Calculated properties

Al2 La6 S14 Si1 (space group P3) was studied in DFT-HSE06, where its high-frequency relative permittivity equals 5.87, its real part of the refractive index equals 2.42, its refractive index anisotropy (Δn) equals 0.046, its below-bandgap Fresnel reflectance equals 0.173 and its electronic part of the polarisability (αel) equals 79.8 Å³ per formula unit.
Within r²SCAN and r²SCAN+rVV10, Al1 P1 S1 Se3 (space group P1) is found to have a high-frequency relative permittivity of 5.80, a phonon contribution to the static permittivity of 2.25, a real part of the refractive index of 2.41, a refractive index anisotropy (Δn) of 0.077, a below-bandgap Fresnel reflectance of 0.171 and an electronic part of the polarisability (αel) of 22.0 Å³ per formula unit.
Bi2 I1 O4 Y1 (space group P4/mmm) was studied in DFT-r2SCAN, where its high-frequency relative permittivity equals 5.94, its phonon contribution to the static permittivity equals 19.1, its real part of the refractive index equals 2.44, its refractive index anisotropy (Δn) equals 0.189, its below-bandgap Fresnel reflectance equals 0.175 and its electronic part of the polarisability (αel) equals 22.0 Å³ per formula unit.
Ag2 S4 Sn1 Zn1 (space group I-42m) was studied in DFT-r2SCAN, where its high-frequency relative permittivity equals 6.91, its phonon contribution to the static permittivity equals 2.87, its real part of the refractive index equals 2.63, its refractive index anisotropy (Δn) equals 0.059, its below-bandgap Fresnel reflectance equals 0.202 and its electronic part of the polarisability (αel) equals 29.0 Å³ per formula unit.
Nd1 O4 Sb1 (space group P21/c) was studied in DFT-r2SCAN, where its high-frequency relative permittivity equals 4.14, its phonon contribution to the static permittivity equals 10.8, its real part of the refractive index equals 2.03, its refractive index anisotropy (Δn) equals 0.058, its below-bandgap Fresnel reflectance equals 0.116 and its electronic part of the polarisability (αel) equals 9.76 Å³ per formula unit.
Measurements on In2O3 (Ia-3) find an electronic permittivity of 4.08 (single crystal). Within DFT (LDA), bixbyite In2O3 (space group Ia-3) is found to have a high-frequency relative permittivity of 4.79.
Within r²SCAN and r²SCAN+rVV10, Cd7 Te8 Zn1 (space group F-43m) is found to have a high-frequency relative permittivity of 7.56, a phonon contribution to the static permittivity of 2.95, a real part of the refractive index of 2.75, a refractive index anisotropy (Δn) of 0.000, a below-bandgap Fresnel reflectance of 0.218 and an electronic part of the polarisability (αel) of 88.4 Å³ per formula unit.
Within r²SCAN and HSE06, Ba2PrRuO6 (space group C2/m) is found to have a high-frequency relative permittivity of 5.03, a phonon contribution to the static permittivity of 22.5, a real part of the refractive index of 2.24, a refractive index anisotropy (Δn) of 0.010, a below-bandgap Fresnel reflectance of 0.147 and an electronic part of the polarisability (αel) of 21.3 Å³ per formula unit.
La3Ga5SnO14 (space group P321) was studied in r²SCANh, where its high-frequency relative permittivity equals 3.64, its lowest optical phonon frequency ω_opt(Γ) equals -21 cm⁻¹ and its maximum phonon frequency ω_max at Γ (with NAC) equals 771 cm⁻¹.
Within DFT-HSE06, Al1 F6 Na3 (space group P21/c) is found to have a high-frequency relative permittivity of 1.79.
Mo3 O14 P2 Sr1 (space group P21/m) was studied in r²SCAN+U and HSE06, where its high-frequency relative permittivity equals 3.53, its phonon contribution to the static permittivity equals 7.16, its real part of the refractive index equals 1.88, its refractive index anisotropy (Δn) equals 0.209, its below-bandgap Fresnel reflectance equals 0.093 and its electronic part of the polarisability (αel) equals 28.9 Å³ per formula unit.
CoC4N2H4Cl2 (space group Cmmm) was studied in r²SCAN+rVV10 and HSE06 (remark: has imaginary modes), where its high-frequency relative permittivity equals 3.26, its phonon contribution to the static permittivity equals 1.09, its real part of the refractive index equals 1.81, its refractive index anisotropy (Δn) equals 0.198, its below-bandgap Fresnel reflectance equals 0.082 and its electronic part of the polarisability (αel) equals 15.0 Å³ per formula unit.